Calculated properties

When tetragonal Cu2Sc3Zr [P4/mmm] is calculated with r²SCAN, the C11 is 138 GPa, the C12 is 55.0 GPa, the C13 is 59.9 GPa, the C33 is 123 GPa, the C44 is 49.9 GPa and the C66 is 39.2 GPa. We ran r2SCAN+rVV10 on La10Ga5Br4 [I4/mcm] and found that its C11 is 86.7 GPa, its C12 is 30.2 GPa, its C13 is 28.5 GPa, its C33 is 78.8 GPa, its C44 is 13.2 GPa and its C66 is 30.5 GPa. We ran r²SCAN on wurtz-stannite CdGeLi2O4 and found that its C44 is 27.6 GPa, its C55 is 41.6 GPa and its C66 is 43.3 GPa. We ran r²SCAN on tetragonal Ge2Pd2Y [P4/nmm] and found that its C13 is 117 GPa, its C33 is 161 GPa and its C66 is 27.5 GPa. We ran r²SCAN on cubic H4MgNiYb [P2_13] and found that its C11 is 90.1 GPa, its C12 is 36.1 GPa and its C44 is 39.8 GPa. When monoclinic Ni7Rh3 [C2/m] is calculated with r²SCAN, the C11 is 380 GPa, the C12 is 178 GPa, the C13 is 120 GPa, the C22 is 309 GPa, the C23 is 178 GPa and the C33 is 384 GPa. When NiPt2Se6 [C2/m] is calculated with r2SCAN+rVV10, the C44 is 47.8 GPa, the C55 is 11.1 GPa, the C66 is 7.6 GPa, the C15 is 1.2 GPa, the C25 is 5.1 GPa and the C35 is 21.3 GPa. When orthorhombic Mo2N [Pbcn] is calculated with r²SCAN, the C11 is 404 GPa, the C12 is 270 GPa, the C13 is 279 GPa, the C22 is 499 GPa, the C23 is 160 GPa and the C33 is 455 GPa. When tetragonal BiSn5Te4 [I4/mmm] is calculated with r2SCAN+rVV10, the C11 is 87.3 GPa, the C12 is 53.0 GPa, the C13 is 6.5 GPa, the C33 is 124 GPa, the C44 is 13.5 GPa and the C66 is 60.2 GPa. We ran r2SCAN+rVV10 on orthorhombic BaMnSrTe3 [Cmcm] (remark: elastically unstable) and found that its C11 is 62.9 GPa, its C12 is 24.7 GPa, its C13 is 12.2 GPa, its C22 is 42.7 GPa, its C23 is 15.0 GPa and its C33 is 43.0 GPa. When Chevrel phase InMo6Se8 is calculated with r²SCAN, the C15 is -3.2 GPa. We ran r²SCAN on rhombohedral In2S3 [R-3c] and found that its C11 is 132 GPa, its C12 is 74.1 GPa, its C13 is 54.7 GPa, its C33 is 121 GPa, its C44 is 22.5 GPa and its C14 is 1.2 GPa. When Eu3Cu2Zn2P4 [P-3m1] is calculated with r²SCAN, the C11 is 166 GPa, the C12 is 39.1 GPa, the C13 is 41.9 GPa, the C33 is 116 GPa, the C44 is 45.8 GPa and the C14 is -4.7 GPa. When triclinic C22H24O4S2 [P-1] is calculated with r2SCAN+rVV10, the C24 is 1.5 GPa, the C25 is 0.1 GPa, the C26 is -0.3 GPa, the C34 is -4.0 GPa, the C35 is 5.4 GPa and the C36 is 0.9 GPa. We ran r2SCAN+U on cubic MnN2O6 [Pa-3] and found that its C11 is 39.8 GPa, its C12 is 30.6 GPa and its C44 is 17.4 GPa. When triclinic C34H18O20Sr5 [P-1] is calculated with r2SCAN+rVV10, the C11 is 65.3 GPa, the C12 is 18.3 GPa, the C13 is 8.2 GPa, the C22 is 52.9 GPa, the C23 is 11.9 GPa and the C33 is 38.4 GPa. When V3SiN [Cmcm] is calculated with r²SCAN, the C44 is 74.3 GPa, the C55 is 158 GPa and the C66 is 176 GPa. We ran r²SCAN on tetragonal IrNi4Pd3 [I4/mmm] and found that its C11 is 293 GPa, its C12 is 146 GPa, its C13 is 181 GPa, its C33 is 256 GPa, its C44 is 128 GPa and its C66 is 83.6 GPa. When monoclinic P4Pd [P2_1/c] is calculated with r²SCAN, the C11 is 165 GPa, the C12 is 68.2 GPa, the C13 is 71.8 GPa, the C22 is 143 GPa, the C23 is 73.7 GPa and the C33 is 139 GPa. When hexagonal Cu3Ni [P6_3/mmc] is calculated with r²SCAN, the C11 is 257 GPa, the C12 is 165 GPa, the C13 is 112 GPa, the C33 is 317 GPa and the C44 is 50.6 GPa. We ran r²SCAN on orthorhombic Al4Pd2ScY [Amm2] and found that its C44 is 46.0 GPa, its C55 is 67.1 GPa and its C66 is 95.4 GPa. When monoclinic C6H12N2O6P2Zn2 [P2_1/c] is calculated with r2SCAN+rVV10 (remark: elastically unstable), the C46 is 19.0 GPa. When monoclinic B3O8Rb2Sb [P2_1/c] is calculated with r²SCAN, the C11 is 190 GPa, the C12 is 26.1 GPa, the C13 is 39.1 GPa, the C22 is 119 GPa, the C23 is 32.3 GPa and the C33 is 93.2 GPa. We ran r²SCAN on monoclinic FeMn2 [Cm] and found that its C46 is 7.2 GPa.